CaAgSi2 (Cmcm) by r2SCAN (remark: the crystal is unstable) → energy given off on taking up solid Ni 3.16 eV per Ni atom